When 119Sn Mössbauer spectroscopy of La3Zn4Sn2 (space group C2/m, #12) is calculated with DFT-r2SCAN, the isomer shift against CaSnO3 or SnO2 (Sn) is 1.77 mm/s, the quadrupole splitting (Sn) is 0.71 mm/s, the field gradient Vzz (Sn) is -8.44 ×10²¹ V/m² and the field gradient's asymmetry (Sn) is 0.23.